Crystal; Symmetry; Theory; Remark; Result
hexagonal InGaO3; P63/mmc; DFT (PBEsol); -; unit-cell volume (Z = 2) 115.5 Å³
Co2TiSi; P4/mmm, #123; r2SCAN meta-GGA; -; conventional cell volume (4 atoms) 47.48 Å³
VPtSi; F-43m, #216; PET-OMat-S (machine-learned potential); -; "volume of the unit cell 197.5 Å³; number of formula units Z 4; volume per atom 16.46 Å³"
Hf3GeO8; I-42m, #121; r2SCAN meta-GGA; -; "volume of the unit cell 259.4 Å³; number of atoms in the cell 24"
ScNi2Pb; Fm-3m, #225; HSE06 hybrid DFT; -; "cell volume V 250.4 Å³; number of formula units Z 4"
MnPdS2; R-3m, #166; r2SCAN meta-GGA; doubtful: it relaxed to a cell whose proportions differ from the given one's by over 8%; conventional cell volume (hexagonal axes, 12 atoms) 212.3 Å³
Li2MgHgF6; R3, #146; rev-vdW-DF2; -; "conventional cell volume (hexagonal axes) 346.9 Å³; number of formula units Z 3"
ordered Hf0.5Ti0.5S2; P-3m1, #164; PET-MAD-S 1.6+D3(BJ) (machine-learned potential); -; unit cell volume (6 atoms) 124.4 Å³